Calculated properties

GGA-PBE gives CdCuGe2O6 (R3, #146) (remark: another spin order may be lower) a total spin moment of 1.0 μB per formula unit.

r²SCAN gives La12Fe6Zn intermetallic (Immm, #71) a total spin moment of 0.00 μB per formula unit.

r²SCAN gives tantalum cobalt silicide (Ta6Co16Si7) (Fm-3m, #225) (remark: the magnetic order is undecided) a total spin moment of 0.00 μB per formula unit.

r²SCAN gives YCdPb (P-62m) a total spin moment of 0.00 μB per formula unit.

r²SCAN predicts that mercury cadmium titanium oxide (Hg12Cd11TiO24) (C2/m, #12) has a total spin moment of 0.00 μB per formula unit.

r²SCAN predicts that zirconium iron aluminum silicide (Zr4Fe6AlSi) (P-3m1, #164) has a total spin moment of 0.00 μB per formula unit.

r²SCAN gives Sm2ThAlC (P4/mmm) (remark: 4f moments left out) a total spin moment of 0.00 μB per formula unit.

DFT-LDA gives vanadium platinum telluride (VPtTe4) (P2/m, #10) (remark: other calculations of this phase find no net moment) a total spin moment of 1.51 μB per formula unit.

r²SCAN+rVV10 gives In2GeTe6 (C2/c) a total spin moment of 0.00 μB per formula unit.

AM05 gives CuCoZnGa intermetallic (F-43m, #216) a total spin moment of 0.22 μB per formula unit.

r²SCAN predicts that Cu2InGa5As4S4 (P-4m2, #115) has a total spin moment of 0.00 μB per formula unit.

r²SCAN predicts that sodium cadmium fluoride (NaCdF3) (P-31c, #163) has a total spin moment of 0.00 μB per formula unit.

r²SCAN+U gives cadmium zinc vanadium oxide (CdZn2V6O12) (C2/c, #15) a total spin moment of 0.00 μB per formula unit.

GGA-PBE gives lutetium manganese cobalt boride (LuMnCoB2) (I-4m2, #119) a total spin moment of 1.99 μB per formula unit.

GGA-PBE gives LuNbCS (R3m, #160) a total spin moment of 0.00 μB per formula unit.

HSE gives Mg3MoO6 (R3) a total spin moment of 0.00 μB per formula unit.

LAK predicts that VMnFe intermetallic (P4/nmm, #129) (remark: doubtful; another spin order may be lower) has a total spin moment of 4.38 μB per formula unit.

r²SCAN predicts that lead protactinium fluoride (PbPaF6) (Fm-3m, #225) has a total spin moment of 1.00 μB per formula unit.

HSEsol predicts that cesium tin chloride (CsSnCl3) (R3m, #160) has a total spin moment of 0.00 μB per formula unit.

r²SCAN+rVV10 predicts that Ge3As6S (Cm, #8) has a total spin moment of 0.00 μB per formula unit.

GGA-PBE predicts that tantalum manganese boride (Ta7Mn3B8) (P6/mmm, #191) (remark: another spin order may be lower) has a total spin moment of 2.57 μB per formula unit.

optB88-vdW predicts that Mg2YFe2 intermetallic (I4/mmm, #139) (remark: another spin order may be lower) has a total spin moment of 3.14 μB per formula unit.

GGA-PBEsol predicts that Ba2Ru2B2H (P-4m2, #115) has a total spin moment of 0.00 μB per formula unit.

optB86b-vdW predicts that lithium calcium phosphide (LiCaP) (Pnma, #62) has a total spin moment of 0.00 μB per formula unit.